Within r²SCAN, SrLaMgRuO6 [Pc] (at 300 K) is found to have a lattice heat conductivity of 3.5 W m-1 K-1, a phonon thermal conductivity of the isotopically pure crystal of 3.5 W m-1 K-1, a lattice thermal conductivity at a grain size of 100 nm of 2.3 W m-1 K-1, a lattice contribution to the thermal diffusivity of 1.3 mm²/s, a heat capacity at constant volume (C_v) of 2.68 MJ/(m³ K) and an anharmonic phonon linewidth as a percentage of phonon frequency (weighted by heat capacity) of 2.6.
the manganese iron germanide MnFeGe [P-3m1] (at T = 300 K) was studied in r²SCAN (remark: metallic, and in good metals electrons carry most of the heat; the lattice part leaves out scattering by electrons, so may be too high), where its lattice heat conductivity equals 3.7 W m-1 K-1, its phonon thermal conductivity of the isotopically pure crystal equals 3.7 W m-1 K-1, its lattice thermal conductivity at a grain size of 100 nm equals 3.1 W m-1 K-1, its lattice contribution to the thermal diffusivity equals 1.3 mm²/s, its heat capacity at constant volume (C_v) equals 2.94 MJ/(m³ K) and its anharmonic phonon linewidth as a percentage of phonon frequency (weighted by heat capacity) equals 3.6.
Within r²SCAN, Ca3Sn2O7 [Cmc21] (at 600 K) is found to have a lattice heat conductivity of 2.7 W m-1 K-1, a phonon thermal conductivity of the isotopically pure crystal of 2.7 W m-1 K-1, a lattice thermal conductivity at a grain size of 100 nm of 2.3 W m-1 K-1, a lattice contribution to the thermal diffusivity of 0.91 mm²/s, a heat capacity at constant volume (C_v) of 2.98 MJ/(m³ K) and an anharmonic phonon linewidth as a percentage of phonon frequency (weighted by heat capacity) of 4.7.
Within r²SCAN, BaSbAsO6 [P312] (at 600 K) is found to have a lattice thermal conductivity along the a axis of 4.8 W m-1 K-1, a b-direction phonon thermal conductivity k_ph of 4.8 W m-1 K-1 and a κ_ph ∥ c of 2.2 W m-1 K-1.
Ta2NiRuSn2 [I-42d] (at 600 K) was studied in r²SCAN, where its lattice thermal conductivity along the a axis equals 6.4 W m-1 K-1, its b-direction phonon thermal conductivity k_ph equals 6.4 W m-1 K-1 and its κ_ph ∥ c equals 5.9 W m-1 K-1.
Within r²SCAN, MgGa2O4 [P4122] (at 600 K) is found to have a lattice heat conductivity of 12 W m-1 K-1, a phonon thermal conductivity of the isotopically pure crystal of 12 W m-1 K-1, a lattice thermal conductivity at a grain size of 100 nm of 6.4 W m-1 K-1, a lattice contribution to the thermal diffusivity of 3.2 mm²/s, a heat capacity at constant volume (C_v) of 3.76 MJ/(m³ K) and an anharmonic phonon linewidth as a percentage of phonon frequency (weighted by heat capacity) of 2.2.
the lanthanum copper oxide LaCuO3 [Ama2] (at T = 600 K) was studied in r²SCAN, where its lattice heat conductivity equals 4.8 W m-1 K-1, its phonon thermal conductivity of the isotopically pure crystal equals 4.8 W m-1 K-1, its lattice thermal conductivity at a grain size of 100 nm equals 3.3 W m-1 K-1, its lattice contribution to the thermal diffusivity equals 1.7 mm²/s, its heat capacity at constant volume (C_v) equals 2.79 MJ/(m³ K) and its anharmonic phonon linewidth as a percentage of phonon frequency (weighted by heat capacity) equals 3.5.
apatite-type strontium chloride phosphate (at T = 300 K) was studied in r²SCAN, where its lattice heat conductivity equals 1.2 W m-1 K-1, its phonon thermal conductivity of the isotopically pure crystal equals 1.2 W m-1 K-1, its lattice thermal conductivity at a grain size of 100 nm equals 1.1 W m-1 K-1, its lattice contribution to the thermal diffusivity equals 0.59 mm²/s and its heat capacity at constant volume (C_v) equals 2.06 MJ/(m³ K).